First-principles data

Zn2Sn2Sb3As [C2, No. 5] by r²SCAN+rVV10 -> formation energy -0.11 eV per atom
AgAlS2 [P63/mmc, No. 194] by r²SCAN+D4 -> lowest optical phonon at the zone centre (negative if imaginary) 13.01 cm⁻¹, mean electronic relative permittivity 6.407, long-wavelength refractive index (mean over directions) 2.531, birefringence (extraordinary less ordinary index) 0.245; vs experiment: AgAlS2 (chalcopyrite, I-42d): refractive index 2.3
ScZrRhPd [F-43m, No. 216] by r2SCAN -> mean Bader basin volume (Sc) 10.5 Å³, mean Bader basin volume (Zr) 14.0 Å³, mean Bader basin volume (Rh) 24.0 Å³, mean Bader basin volume (Pd) 22.4 Å³
AlBPSb [Pm, No. 6], -3% biaxial strain in the (001) plane, other dimensions held by r2SCAN -> reflectance at 589 nm 32.76 %, refractive index at 589 nm 3.651, extinction coefficient at 589 nm 0.296, refractive index at 193 nm 1.636, extinction coefficient at 193 nm 2.899
C17H16F2O2 [P-1, No. 2] by r²SCAN+rVV10 -> hole mass (at 19° from the normal to the ac plane) 3.7 m_e, hole mass (at 6° from c) 15 m_e, hole mass (at 22° from a) 42 m_e
Co3Ga [P63/mmc, No. 194] by r2SCAN -> largest atomic moment 1.77 μB, magnetisation 1.27 T, size of the spin polarisation at Fermi level 73 %, lead of parallel spins over the best other order 23 meV per magnetic atom
Ti2NbCN2 [R-3m] by r2SCAN -> spread of the superconducting gap over the Fermi surface in r2SCAN 73 %, coherence length without defects in r2SCAN 72 nm, London penetration depth without defects in r2SCAN 89 nm, product of λ and the phonons' mean square energy in r2SCAN 838 meV², logarithmic mean energy of the phonons that couple in r2SCAN 29.0 meV
Pd2Al3 [I4/mmm] by r2SCAN -> permittivity at 633 nm (ε1) 0.58, permittivity at 633 nm (ε2) 22
Ti8Ru3Cu5 [P4mm, No. 99] by PBEsol -> bulk modulus 162 GPa
YbAuIn2 [Cmcm, No. 63] by r2SCAN -> unscreened plasma energy of free electrons 3.54 eV, least unscreened plasma energy over polarisations 3.06 eV, lowest plasmon 12.16 eV, plasmonic quality −ε1/ε2 at 633 nm 0.11, sunlight absorbed by an opaque piece 38 %, daylight through a 10 nm film 18 %
TbTaO4 [C2/c], interstitial Ta by r²SCAN with HSE06 band edges (remark: further charges may be stable) -> zero phonon line (hole capture at charge +3) 2.97 eV, relaxation energy (hole capture at charge +3) 0.89 eV, mean phonon energy (hole capture at charge +3) 54 meV, lower bound on the Huang Rhys factor (hole capture at charge +3) 16.5, emission peak if radiative (hole capture at charge +3) 2.09 eV
Hf2CrPt9 [P4/mmm, No. 123] by r2SCAN -> field gradient's asymmetry (Hf) 0.00, field gradient Vzz (Cr) -2.25 ×10²¹ V/m², field gradient's asymmetry (Cr) 0.00
Si0.34375Ge0.65625/Si0.6875Ge0.1875Sn0.125 heterojunction, strained to Ge (110) by HSE06 + spin-orbit coupling -> electron barrier from the first layer into the second -0.192 eV, hole barrier from the first layer into the second 0.117 eV, calculated first layer's gap 0.902 eV, calculated second layer's gap 0.827 eV
CuAlSeS [Pmm2] by r²SCAN+rVV10 -> density 4.25 g/cm³, energy above competing phases 20 meV/atom, cohesive energy 4.25 eV/atom
NiPt9Ga2 [P4/mmm] by r2SCAN -> electrons per atom (filled shells, Ga 4p) 2.1, band centre from the Fermi level (filled shells, Ga 4p) -5.07 eV
LaAuSn2 [P21/m] by r2SCAN (remark: metallic, and in good metals electrons carry most of the heat) -> bulk over shear modulus 1.96, longitudinal sound speed 3.38 km/s, transverse sound speed 1.86 km/s, mean sound speed 2.07 km/s, Debye temperature 207 K, minimum lattice thermal conductivity 0.44 W/(m K)
Ga8N3P3Sb2 [Pm, No. 6], neutral Li interstitial, 32-atom cell, from the pure elements by PET-OMat-S (machine-learned potential) (remark: doubtful) -> formation energy -0.98 eV
YbPd2Si [Pnma] by r2SCAN -> absorption of a small sphere in water (400 to 700 nm) 18 μm²/μm³, absorption of a small sphere in water (700 to 1350 nm) 6.2 μm²/μm³
MnFe5Co6 [Immm, No. 71] by r2SCAN -> states at the Fermi level 0.18 per eV per atom
β-Ga2O3 [C2/m, No. 12], Ge-F pair (Ge_Ga–F_O) by HSE06 -> transition level above valence band (+2/0) 3.68 eV, transition level below conduction band (+2/0) 0.50 eV
half-Heusler LiInSn by PBEsol + spin-orbit coupling -> resistivity rise at 300 K 0.35 % per K, resistivity at 77 K 3.9 μΩ cm, resistivity of 8nm wire along best of three axes at 300 K 160 μΩ cm, current weighted mean free path at 300 K 49 nm, Drude lifetime at 300 K 61 fs, electronic thermal conductivity by Wiedemann Franz at 300 K 36 W/(m K)
C14H12N2O4 [P-1, No. 2], +1.6% biaxial strain in the (001) plane, other dimensions held by r²SCAN+D3(BJ) -> calculated smallest direct gap 3.139 eV
α-eucryptite (LiAlSiO4) [R3] by r2SCAN -> strongest infrared line 912 cm-1, strongest infrared line's intensity 436 km/mol, total infrared intensity 4560 km/mol, highest polar longitudinal frequency 1093 cm-1
Ca2CoIrN2 [Pmmm, No. 47] by r2SCAN -> field gradient Vzz (Ca) 2.24 ×10²¹ V/m², field gradient's asymmetry (Ca) 0.24, quadrupole coupling size (Ca) 2.21 MHz, highest NQR line (Ca) 0.470 MHz
Sc2Ni2Al [Immm] by r2SCAN -> quadrupole coupling size (Ni) 20.4 MHz, highest NQR line (Ni) 10.2 MHz, field gradient Vzz (Al) 3.25 ×10²¹ V/m², field gradient's asymmetry (Al) 0.48, quadrupole coupling size (Al) 11.5 MHz, highest NQR line (Al) 3.31 MHz
CuAu-I In0.5Al0.5As, Fe substitutional on In by HSE06 -> transition level above valence band (0/-1) 0.55 eV, transition level below conduction band (0/-1) 0.98 eV
GdRuO4 [P-1, No. 2] by r2SCAN -> rms displacement along one axis at 0 K (Gd) 0.032 Å, rms displacement along one axis at 0 K (Ru) 0.030 Å, rms displacement along one axis at 0 K (O) 0.056 Å
Zr3VFe8 [R3m, No. 160] by r2SCAN -> field gradient Vzz (V) 0.18 ×10²¹ V/m², field gradient's asymmetry (V) 0.00, quadrupole coupling size (V) 0.220 MHz, highest NQR line (V) 0.047 MHz
Rb2CaThSe4 [P2/m, No. 10] by r²SCAN+rVV10 -> energy above hull 3 meV/atom, cohesive energy 4.58 eV/atom, density 4.92 g/cm³, formation energy with spin-orbit coupling -1.952 eV/atom
Hf6Rh5Zn [Immm, No. 71] by r2SCAN -> volume 17.4 Å³ per atom
CoHfF6 [Fm-3m, No. 225], Cr substitutional on Co, 1 in 4 by r2SCAN (remark: doubtful: the run may have ended in a false, metastable or unconverged electronic or spin state) -> mean distance from the doped site to its 6 nearest neighbours 1.984 Å
Al(HPO4)(H2PO4)·4H2O [P21, No. 4] by r²SCAN+rVV10 shifted to the HSE06 gap -> refractive index at long wavelengths 1.54, electronic permittivity 2.36, refractive index at 589 nm 1.54, birefringence at long wavelengths 0.034, birefringence at 589 nm 0.035, Abbe number 96